Simulation summary

- δ-zinc chloride: r²SCAN and r²SCAN+rVV10 (remark: signs depend on the cell's orientation) ionic contribution to the Pockels coefficient r33 -1.71 pm/V, ionic contribution to the Pockels coefficient r23 1.31 pm/V, ionic contribution to the Pockels coefficient r51 1.16 pm/V, ionic contribution to the Pockels coefficient r13 0.91 pm/V, ionic contribution to the Pockels coefficient r42 0.50 pm/V
- Co2Mn (space group Cmcm): r2SCAN meta-GGA mean Bader basin volume V_Bader of Mn 10.9 Å^3, mean Bader basin volume V_Bader of Co 12.1 Å^3
- C12H6N2O2S2 (space group P2_1/c), 2 GPa: TASK calculated smallest valence-to-conduction band gap at the same k-point 1.176 eV
- Er3GaS6 (space group Cmc21), at 300 K: r2SCAN meta-GGA phonon thermal conductivity (κph) 3.2 W m⁻¹ K⁻¹, κ_lat without phonon-isotope scattering 3.3 W m⁻¹ K⁻¹, phonon thermal conductivity κph in grains of size 100 nm 1.9 W m⁻¹ K⁻¹, lattice thermal diffusivity 1.9 mm²/s, isochoric heat capacity Cv 1.70 MJ/(m³ K), heat-capacity-weighted relative anharmonic linewidth (% of phonon frequency) 1.6
- BiGa2La6 (space group Immm): r2SCAN meta-GGA La 5d partial density of states at the Fermi level per eV per La atom 0.86, La 4f partial density of states at the Fermi level per eV per La atom 0.075, Ga 4s partial density of states at the Fermi level per eV per Ga atom 0.014, Ga 4p partial density of states at the Fermi level per eV per Ga atom 0.31, Bi 6s partial density of states at the Fermi level per eV per Bi atom 0.009, Bi 6p partial density of states at the Fermi level per eV per Bi atom 0.083
- Cs2YbBrCl3 (space group I4mm): r²SCAN+rVV10 shifted to the HSE06 gap ordinary refractive index at 589 nm 1.70, refractive index n in the crystallographic c direction at λ = 589 nm 1.68
- fcc Al(111)/rhombohedral BaSnF6(11-20) contact: r²SCAN+rVV10 with HSE06 band edges (remark: this method failed a lab check: a barrier's change between two metals on one substrate) n-type Schottky barrier 0.340 eV, p-type Schottky barrier 7.41 eV
- AlFe8 (space group I4/mmm): DFT (PBEsol) electron-phonon coupling strength in the minority spin channel 0.21, transport EPC parameter in the minority spin channel 0.20
- NaCrSe2 (space group P-3m1): r2SCAN meta-GGA C33 88.91 GPa, C44 27.72 GPa, largest local magnetic moment (spin contribution) 3.084 μB, atomic orbital magnetic moment (most magnetic element) 0.003 μB, Poisson's ratio (Voigt–Reuss–Hill average) 0.236, longitudinal wave speed cL in a polycrystal 4.613 km s⁻¹; vs measured: NaCrSe2 (R-3m): ordered moment = 2.3 μB (for Cr, neutron diffraction)
- C16H12CoN2O4 (space group Cc): r²SCAN+rVV10 modulus of rigidity 5.2 GPa, Young modulus 14.4 GPa, negative ratio of transverse to axial strain 0.37, crystallographic density Dx 1.60 g/cc, bulk modulus under hydrostatic loading 8.5 GPa, universal elastic anisotropy index 10
- carbon disulfide (space group Cmce): r²SCAN+rVV10 electron effective mass for density of states calculations 2.6 mₑ, Nc at 300 K 1e+20 cm⁻³, energy separation to the next conduction band 0.11 eV, hole eff. mass 1.7 mₑ, density of states effective mass of holes 4.1 mₑ, VB effective density of states at 300 K 2e+20 cm⁻³
- C14H16N4O4Sn (space group P-1): r²SCAN+rVV10 mean Bader charge on nitrogen atoms 0.03 e, mean Bader charge on hydrogen atoms 0.06 e, mean Bader charge on tin atoms 2.10 e, mean Bader charge on carbon atoms -0.03 e, mean Bader charge on oxygen atoms -0.69 e
- C12H20F2GeN2O2 (space group C2/c): r²SCAN+rVV10 volume per atom 8.2 Å^3/atom
- cubic CdS(110)/tetragonal CuInSe2(110) stack: r²SCAN+rVV10 with dielectric-dependent hybrid r²SCAN band edges valence band offset of CdS with respect to CuInSe2 -1.42 eV; vs measured: the interface of CdS with CuInSe2 (chalcopyrite): valence band offset = 0.8 eV (in size, XPS)
- Co4Cu3LaO12 (space group Im-3): r²SCAN+U ε(0) 13.7
- AlIr electrode on amorphous HfO2: r²SCAN with HSE06 band edges (remark: a learned potential made the glass; doubtful) p-type Schottky barrier 3.941 eV
- AgPRb2S4 (space group P-1), conduction-band electrons: HSE06 with spin–orbit coupling thermopower S with 1e+18 carriers/cm³ at 900 K -697 μV/K, thermopower S with 1e+19 carriers/cm³ at 900 K -499 μV/K, thermopower S with 1e+20 carriers/cm³ at 900 K -303 μV/K, thermopower S with 1e+21 carriers/cm³ at 900 K -122 μV/K
- Ba4Ga5Zn3 (space group P-6m2): r2SCAN meta-GGA modulus of rigidity 19.5 GPa, Young modulus 50.0 GPa, negative ratio of transverse to axial strain 0.28, crystallographic density Dx 5.28 g/cc, bulk modulus under hydrostatic loading 38.3 GPa, universal elastic anisotropy index 0.09
- RbPBr6 (space group C2/m), +3% biaxial strain in the (001) plane, other dimensions held: DFT-LDA (remark: without LO-TO splitting) highest optical phonon frequency at Γ 354 1/cm
- NbPt3 (space group I4/mmm): BLYP calculated energy gap 0.00 eV
- CdCuO4V (space group Cmcm): r2SCAN meta-GGA 3d-projected electron count per Cu site in the occupied bands 9.6, centre of gravity of the occupied Cu 3d states with respect to the top of the valence band -1.09 eV, 4d-projected electron count per Cd site in the occupied bands 9.9, centre of gravity of the occupied Cd 4d states with respect to the top of the valence band -8.39 eV, 3d-projected electron count per V site in the occupied bands 3.0, centre of gravity of the occupied V 3d states with respect to the top of the valence band -5.29 eV
- Al5GeIn6P10Sb2 (space group P3m1), intermediate pair: r2SCAN meta-GGA electronic density of states near the Fermi level (within about 0.4 eV) 0.111 states/eV per atom
- EuRbS4Si (space group P2_12_12_1): r²SCAN+rVV10 zz component of the Rb electric-field-gradient tensor in its principal axis system 3.03 ×10²¹ V/m², rubidium electric field gradient (EFG) asymmetry parameter 0.49, Rb quadrupolar coupling constant CQ (absolute value) 9.78 MHz, highest nuclear quadrupole resonance frequency of rubidium 5.08 MHz, zz component of the Si electric-field-gradient tensor in its principal axis system -0.98 ×10²¹ V/m², silicon electric field gradient (EFG) asymmetry parameter 0.49
- HfN(111)/GaN(0001) interface with Zn substituted for Ga, 0.71×10¹⁴ atoms/cm²: r2SCAN meta-GGA (remark: another sort of site lies lower; the reference site may not be converged; an idealized interface; this method failed its lab check on Si and Ge) segregation energy E_seg from the GaN interior -0.45 eV